Simulation summary

Q: What does TASK give for In4Ga3P3As4 (space group R3m, #160) (+1.5% axial strain in the [0001] direction)?
A: The theoretical Eg (direct) is 0.783 eV.

Task: estimate the HLE16 result for Rb2KCl3 (space group P-3m1, #164) (fixed Rb2KBr3 cell).
Answer: theoretical Eg (direct) 6.612 eV